Computed values

- ZnGeO3 (C2/c): DFT (r2SCAN) E above hull 35 meV per atom, atomization energy per atom 4.51 eV per atom, crystallographic density D_x 5.53 g/cm³
- MoTmO4F (C2/m, #12): DFT (r2SCAN) (remark: 4f levels left out) E above hull 28 meV per atom, crystallographic density D_x 5.28 g/cm³
- C8H15N5O8 (P-1): r2SCAN+rVV10 E above hull 106 meV per atom, atomization energy per atom 4.62 eV per atom, crystallographic density D_x 1.73 g/cm³
- CsRb2PtO4 (Immm): DFT (r2SCAN) E above hull 0.0 meV per atom, atomization energy per atom 3.61 eV per atom, crystallographic density D_x 5.42 g/cm³, E_form (SOC) -1.214 eV per atom